Simulation summary

r²SCAN run on 3R-AgInO2 finished: highest LO frequency of the IR-active modes = 641 cm⁻¹
r²SCAN run on Ho3CuSiS7 (space group P63) finished: highest LO frequency of the IR-active modes = 574 cm⁻¹